According to GGA-PBEsol, FePt2Ni [P4/mmm] has a net magnetic moment of 4.70 μB/formula unit.